PbHfS3 (Pnma, orthorhombic)
functional: r2SCAN
unit cell volume (20 atoms): 485.8 Å³
volume per atom: 24.29 Å³

SrCdOSe (P63mc)
functional: r2SCAN+rVV10
unit cell volume (Z = 2): 182.0 Å³
volume per atom: 22.74 Å³

Mg2CdGe3O6 (Cm)
functional: PET-OMAD-S (machine-learned potential)
volume of the conventional unit cell (Z = 2): 339.4 Å³
volume per atom: 14.14 Å³

AlInSb2 (Amm2)
functional: PBEsol
unit cell volume: 602.0 Å³
number of formula units Z: 6

Ta2Te2O11 (P-1, triclinic)
functional: r2SCAN
unit-cell volume: 379.8 Å³
number of atoms in the cell: 30

U2W (I4/mmm, tetragonal)
functional: HSE06
cell volume V: 111.3 Å³
number of formula units Z: 2
volume per atom: 18.55 Å³

AlB2N2P (I-4m2, tetragonal)
functional: r2SCAN
unit cell volume (Z = 2): 112.2 Å³
volume per atom: 9.351 Å³

LaAlN2 (P3121, trigonal)
functional: HSEsol
volume of the unit cell (Z = 3): 171.0 Å³
volume per atom: 14.25 Å³

Ni3Sn4 (C2/m, monoclinic)
functional: SevenNet-0 (machine-learned potential)
unit cell volume (14 atoms): 256.2 Å³
volume per atom: 18.30 Å³

rutile TiO2 (P42/mnm, tetragonal)
functional: r2SCAN+U+rVV10
unit cell volume: 62.28 Å³
number of atoms in the cell: 6

MnP-type PtGe (Pnma)
functional: BEEF-vdW
unit cell volume (8 atoms): 137.8 Å³
volume per atom: 17.22 Å³

MgHgZn6S4Se4 (Fmm2, orthorhombic)
functional: HSE06
cell volume (64 atoms): 1444 Å³

C5H10F6N2O4Se2 (P21/c)
functional: LDA
unit-cell volume: 1228 Å³
number of atoms in the cell: 116

paraelectric CsH2PO4
functional: HSE06+D3
volume of the unit cell (Z = 2): 225.6 Å³

PdAs2O6 (P-31m, trigonal)
functional: PET-OMat-S (machine-learned potential)
unit-cell volume (Z = 1): 99.95 Å³

chalcopyrite AgGaS2 (I-42d, tetragonal)
functional: PBEsol+SOC
volume of the conventional unit cell: 335.1 Å³
number of formula units Z: 4
volume per atom: 20.94 Å³

Fe2S3 (P-31c)
functional: r2SCAN
remark: doubtful
cell volume: 294.2 Å³
number of atoms in the cell: 20

TiNi3 (R-3m, rhombohedral)
functional: PBE
unit cell volume (hexagonal axes, 36 atoms): 423.7 Å³

Zr6Si2P (P-62m, hexagonal)
functional: HSE06
conventional cell volume (9 atoms): 172.6 Å³

BaSnF6 (R-3m, rhombohedral)
functional: PBEsol
volume of the unit cell (hexagonal axes, Z = 3): 360.6 Å³

LiBiS2 (I41/amd, tetragonal)
functional: r2SCAN+rVV10
cell volume V (16 atoms): 340.5 Å³

YGe3N3 (P6322)
functional: r2SCAN
unit-cell volume: 468.7 Å³
number of formula units Z: 4

V2Ru5Ir (Amm2, orthorhombic)
functional: PBEsol
conventional cell volume (Z = 2): 212.8 Å³

Ag2CuSbSe4 (I-4, tetragonal)
functional: SCAN0
cell volume: 407.6 Å³
number of atoms in the cell: 16
volume per atom: 25.48 Å³

TaMoW6 (Cmmm, orthorhombic)
functional: PET-OMat-S (machine-learned potential)
conventional cell volume (Z = 2): 261.3 Å³

TlPd2S3 (R-3m, rhombohedral)
functional: r2SCAN+rVV10
unit-cell volume (hexagonal axes): 765.7 Å³
number of atoms in the cell: 36

InGa3P3Bi (R3m, rhombohedral)
functional: MACE-MPA-0 (machine-learned potential)
cell volume V (hexagonal axes): 584.1 Å³
number of formula units Z: 3

ZnTcO3F3 (P21)
functional: r2SCAN+rVV10
unit-cell volume: 197.0 Å³
number of atoms in the cell: 16

RbScS2 (R-3m, rhombohedral)
functional: HSE06
cell volume V (hexagonal axes): 292.0 Å³
number of formula units Z: 3

Ba2ZnSeO6 (Fm-3m, cubic)
functional: PBEsol
unit cell volume (40 atoms): 499.5 Å³
volume per atom: 12.49 Å³

Li2RhPtGa4 (R-3m, rhombohedral)
functional: PET-MAD-S 1.6 (machine-learned potential)
cell volume (hexagonal axes, 24 atoms): 334.2 Å³

U2VO7(PO4) (I-4m2, tetragonal)
functional: PBEsol
volume of the unit cell: 584.1 Å³
number of formula units Z: 2